{"formula": "SrMnAl9", "sg": "P63/mmc", "xc": "DFT-r2SCAN", "DOS at the Fermi level [per eV per atom]": 0.38}
{"formula": "CaMg5Zn2", "sg": "Immm", "xc": "DFT-r2SCAN", "DOS at the Fermi level [per eV per atom]": 0.38}
{"formula": "TaMoZn4", "sg": "F-43m", "xc": "DFT-r2SCAN", "DOS at the Fermi level [per eV per atom]": 0.40}
{"formula": "Ba2Zn4Ge3Bi", "sg": "P-4m2", "xc": "DFT-r2SCAN", "DOS at the Fermi level [per eV per atom]": 0.20}
{"formula": "Sr2Mg5In3", "sg": "Ibam", "xc": "DFT-r2SCAN", "DOS at the Fermi level [per eV per atom]": 0.54}
{"formula": "Sc5IrGa2", "sg": "I4/mcm", "xc": "DFT-r2SCAN", "DOS at the Fermi level [per eV per atom]": 0.67}
{"formula": "Zr2VMn3", "sg": "R-3m", "xc": "DFT-r2SCAN", "DOS at the Fermi level [per eV per atom]": 0.50}
{"formula": "Ti3Ru4Ga", "sg": "R-3m", "xc": "DFT-r2SCAN", "DOS at the Fermi level [per eV per atom]": 0.56}
{"formula": "Ti4Ta2Nb", "sg": "P-1", "xc": "DFT-r2SCAN", "DOS at the Fermi level [per eV per atom]": 1.41}
{"formula": "LiNb4O6", "sg": "Pmmm", "xc": "DFT-r2SCAN", "DOS at the Fermi level [per eV per atom]": 0.25}
{"formula": "PrNi2Sn2", "sg": "I4/mmm", "xc": "DFT-r2SCAN", "DOS at the Fermi level [per eV per atom]": 0.68}
{"formula": "K2Cu2Cl5", "sg": "Ima2", "xc": "r2SCAN+U+rVV10", "DOS at the Fermi level [per eV per atom]": 0.29}